Calculated properties

With r2SCAN+rVV10, we obtain for K3ScPu2S6 (C2/m) a S 3p orbital occupancy per atom of 4.8 and a centre of gravity of the occupied S 3p states with respect to the top of the valence band of -2.85 eV.

With DFT (r2SCAN), we obtain for Ca$_3$Ir$_4$Ga$_4$ (I$\bar{4}$3m) an absolute value of eQV_zz/h at the gallium nucleus of 47.4 MHz and a highest pure quadrupole resonance frequency of gallium of 23.7 MHz.

With CHGNet 0.3.0+D3(BJ) (machine-learned potential), we obtain for SC16 GaAs (Pa-3) (+2.25% biaxial strain in the (111) plane, other dimensions held) a lowest zone-center optical phonon frequency (negative if imaginary) of 42.85 cm-1.

With DFT (r2SCAN), we obtain for CrAl$_{10}$ (Fd$\bar{3}$m) a Cr–Al nearest-neighbor distance of 2.53 Å and a NN Al–Al separation of 2.65 Å.